Cu$_{7}$As (#225) by r2SCAN meta-GGA => unscreened intraband plasma energy 5.91 eV, lowest-energy plasmon 15.97 eV, plasmonic figure of merit −ε′/ε″ at 633 nm 1.3, total solar absorptance of an opaque surface 23 %, light transmittance τ$_{v}$ of a 10 nm layer 28 %, mean imaginary part of the interband dielectric function from 800 to 2500 nm 64
C$_{14}$H$_{14}$Au$_{2}$Cl$_{2}$FeO$_{2}$ (#2) by r²SCAN+rVV10 => energy above the hull (EAH) 284 meV per atom, E$_{coh}$ 4.71 eV atom⁻¹, volumetric mass density 3.20 g/cc, formation energy per atom including spin-orbit coupling -0.095 eV atom⁻¹